We ran r2SCAN on YRuCu (No. 74) and found that its volume of the unit cell is 203.6 Å³, its number of atoms in the cell is 12 and its volume per atom is 16.97 Å³.

When Zr6MnIn2 (P-62m) is calculated with PET-OMat-S (machine-learned potential), the volume of the unit cell is 195.2 Å³ and the number of formula units Z is 1.

When Pd3Zn3Al (No. 166) is calculated with r2SCAN, the unit cell volume (hexagonal axes, Z = 3) is 322.8 Å³ and the volume per atom is 15.37 Å³.

We ran PBEsol on niobium carbide (No. 38) (remark: doubtful: it relaxed to a cell whose proportions differ from the given one's by over 8%) and found that its cell volume V is 45.34 Å³, its number of atoms in the cell is 4 and its volume per atom is 11.33 Å³.

When Y3Ga3Al2O12 (Ia-3d) is calculated with r2SCAN, the unit cell volume (Z = 8) is 1797 Å³.

When Ti2TcO6 (No. 136) is calculated with r2SCAN+U, the unit cell volume (Z = 2) is 192.2 Å³ and the volume per atom is 10.68 Å³.

When tungsten (No. 225) is calculated with GFN1-xTB (tight binding), the unit cell volume (4 atoms) is 67.39 Å³.

When Zr3Ni2CuAl3 (No. 189) is calculated with r2SCAN, the unit cell volume is 144.7 Å³ and the number of atoms in the cell is 9.